Simulation summary

Within a learned potential, Reuss's bound at 300 K, on a structure that the potential relaxed and DFT didn't, Ba₂O₃Zn (#15) is found to have a Reuss bulk modulus at 300 K from a machine-learning interatomic potential of 79.7 GPa.